Simulation summary

## C4H12BrP [P6_3mc, no. 186]
r²SCAN+rVV10 results
basal-plane hole effective mass: 44 mₑ
mh* along c: 10 mₑ

## zinc iron gallium oxide ZnFeGaO4 [Imma, no. 74]
r²SCAN+U results
effective hole mass parallel to b: 0.76 mₑ

## strontium yttrium chromium oxide Sr3YCrO6 [R-3c, no. 167]
r²SCAN+U results
basal-plane hole effective mass: 12 mₑ
mh* along c: 11 mₑ

## rubidium lead bismuth bromide RbPbBiBr6 [P-31c, no. 163]
r²SCAN+rVV10 results
basal-plane hole effective mass: 17 mₑ
mh* along c: 5.2 mₑ

## barium plutonium selenide BaPu2Se4 [Cmcm, no. 63]
r²SCAN+rVV10 results
effective hole mass parallel to b: 11 mₑ
a-axis hole mass mh,a: 15 mₑ

## Na3SmTb2S6 [C2/m]
DFT (r2SCAN) results
effective hole mass parallel to b: 1.1 mₑ
a-axis hole mass mh,a: 1.1 mₑ
hole effective mass perpendicular to the ab plane: 1.7 mₑ

## Rb3Tl2PuO6 [C2/m]
DFT (r2SCAN) results
effective hole mass parallel to b: 1.8 mₑ
a-axis hole mass mh,a: 1.8 mₑ
hole effective mass perpendicular to the ab plane: 7.2 mₑ

## C12H8Ag2N8O6 [C2/c, no. 15]
r²SCAN+rVV10 results
effective mass of holes at 6° to the bc-plane normal: 6.3 mₑ
effective hole mass parallel to b: 6.8 mₑ
hole band mass in a direction inclined at 6° to [001]: 12 mₑ

## thallium yttrium copper fluoride TlYCu2F8 [I422, no. 97]
DFT (r2SCAN) results
basal-plane hole effective mass: 8.7 mₑ
mh* along c: 14 mₑ

## manganese(II) hexafluoroarsenate [P-1, no. 2]
r²SCAN+U+rVV10 results
hole effective mass at 2° from the a axis: 28 mₑ

## rubidium neptunium plutonium telluride Rb3Np2PuTe6 [P-31m, no. 162]
r²SCAN+rVV10 results
basal-plane hole effective mass: 0.81 mₑ
mh* along c: 19 mₑ

## C14H12ClNO3S [P-1, no. 2]
r²SCAN+rVV10 results
hole effective mass mh* at 4° from [010]: 4.9 mₑ

## AgSnTeO6 [C2/c]
DFT (r2SCAN) results
hole effective mass along [10−1]: 1.3 mₑ
effective hole mass parallel to b: 1.6 mₑ
effective mass of holes at 28° to the bc-plane normal: 2.0 mₑ

## thallium(III) selenide [C2/c, no. 15]
r²SCAN+rVV10 results
effective hole mass parallel to b: 0.53 mₑ
hole band mass in a direction inclined at 2° to [001]: 0.66 mₑ
effective mass of holes at 2° to the bc-plane normal: 3.0 mₑ

## ordered Cd0.2Zn0.8Se [R3m, no. 160]
DFT (r2SCAN) results
basal-plane hole effective mass: 0.74 mₑ
mh* along c: 37 mₑ

## PtVO4 [I41md]
DFT (r2SCAN) results
basal-plane hole effective mass: 2.7 mₑ
mh* along c: 3.5 mₑ

## C13H14O3S [P-1]
r²SCAN+rVV10 results
hole eff. mass (16° from [1−10]): 14 mₑ
hole eff. mass (9° from [10−1]): 30 mₑ

## C2H5NS [P2_1/c, no. 14]
r²SCAN+rVV10 results
effective hole mass parallel to b: 6.8 mₑ
a-axis hole mass mh,a: 7.4 mₑ
hole effective mass perpendicular to the ab plane: 24 mₑ

## yttrium scandium indium oxide YScIn2O6 [R3, no. 146]
DFT (r2SCAN) results
basal-plane hole effective mass: 3.1 mₑ
mh* along c: 4.0 mₑ

## Ca6N3HI2 [P-3m1, no. 164]
DFT (r2SCAN) results
basal-plane hole effective mass: 1.9 mₑ

## ordered K0.5Li0.5AlCl4 [R-3, no. 148]
r²SCAN+rVV10 results
basal-plane hole effective mass: 10 mₑ
mh* along c: 6.3 mₑ

## LiMgBrCl2 [P2_1/m, no. 11]
r²SCAN+rVV10 results
a-axis hole mass mh,a: 1.6 mₑ
effective hole mass parallel to b: 2.5 mₑ
hole effective mass perpendicular to the ab plane: 15 mₑ

## Ba8Al10O5(BO3)12 [P-1]
DFT (r2SCAN) results
hole band mass in a direction inclined at 3° to [001]: 11 mₑ
effective mass of holes at 2° to the bc-plane normal: 26 mₑ

## Cs2V2O6·H2O [Pbcm, no. 57]
DFT (r2SCAN) results
a-axis hole mass mh,a: 6.2 mₑ
mh* along c: 36 mₑ